Calculated properties

Calculations on CuAg3 [P6_3/mmc] with EAM (force field) yield a volume of the unit cell (Z = 2) of 126.4 Å³. Calculations on Cu3Sn4O12 [Im-3] with r2SCAN yield a volume of the unit cell of 438.9 Å³, a number of formula units Z of 2 and a volume per atom of 11.55 Å³. With r2SCAN, we obtain for ordered Hf0.25Zr0.5Ti0.25O2 [I4/mmm] a volume of the unit cell of 251.7 Å³ and a number of atoms in the cell of 24. Calculations on Ga4NAs2P [R3m] with PBEsol yield a volume of the unit cell (hexagonal axes, Z = 3) of 458.8 Å³.